Compound & Space group & Theory & Remark & Result \\
\hline
Li$_{2}$TaNbS$_{6}$ & R3, no. 146 & DFT-PBE & - & volume of the unit cell (hexagonal axes, 30 atoms) 585.5 Å³ \\
InSbTe$_{4}$ & C2/m, no. 12 & HSE06+D3 & - & volume of the unit cell (Z = 2) 348.1 Å³; volume per atom 29.01 Å³ \\
KSrNb$_{2}$O$_{6}$F & Immm, no. 71 & DFT-r2SCAN & - & volume of the unit cell 664.8 Å³; number of formula units Z 4 \\
wolfram & - & AM05 & - & volume of the unit cell 31.48 Å³; number of atoms in the cell 2; volume per atom 15.74 Å³ \\
HfNbP & P$\bar{6}$2m, no. 189 & DFT-HSE06 & - & volume of the unit cell (9 atoms) 149.2 Å³ \\
Rb$_{2}$NaCrCl$_{6}$ & Fm$\bar{3}$m, no. 225 & r2SCAN+U+rVV10 & - & volume of the unit cell 1016 Å³; number of atoms in the cell 40 \\
Ti$_{5}$MoCo$_{4}$ & P4/mmm, no. 123 & DFT-PBEsol & - & volume of the unit cell 131.7 Å³; number of formula units Z 1 \\
Ti3TaIn2 & P4/mmm & DFT-r2SCAN & - & volume of the unit cell 111.2 Å³; number of atoms in the cell 6 \\
InAlPAs & P3m1, no. 156 & SevenNet-0+D3(BJ) (machine-learned potential) & - & volume of the unit cell 96.21 Å³; number of formula units Z 1; volume per atom 24.05 Å³ \\
Mn$_{7}$Ni$_{3}$ & C2/m, no. 12 & SevenNet-l3i5 (machine-learned potential) & not the ground state & volume of the unit cell (Z = 2) 218.2 Å³; volume per atom 10.91 Å³ \\
Ti2C & P-3m1 & r2SCAN+SOC & - & volume of the unit cell (Z = 1) 39.84 Å³ \\
Hf5ZrS3 & R3 & HISS & - & volume of the unit cell (hexagonal axes, Z = 3) 522.1 Å³ \\
BaAl$_{2}$O(BO$_{3}$)$_{2}$ & R32, no. 155 & DFT-HSE06 & - & volume of the unit cell (hexagonal axes) 535.7 Å³; number of atoms in the cell 36 \\
LaAsTe & Pnma, no. 62 & MACE-MPA-0 (machine-learned potential) & - & volume of the unit cell (12 atoms) 347.7 Å³ \\
Zr$_{9}$Ru & P4/m, no. 83 & DFT-r2SCAN & - & volume of the unit cell (10 atoms) 220.3 Å³ \\
RbNaPb$_{2}$Sb$_{2}$ & P3m1, no. 156 & r2SCAN+SOC & - & volume of the unit cell 219.7 Å³; number of formula units Z 1 \\